Task: estimate the r²SCAN result for the (001) surface of Na2CrO4·4H2O (P21/c) (ending in half a plane of Na over H, O, O, H, NaOH, O2H2, OH, H, H, 2 O, Cr, Cr, 2 O, H, H, OH, O2H2, NaOH, H, O, O, H, 2 Na and H).
Answer: outward relaxation of surface Na atoms relative to the slab center -1.29 Å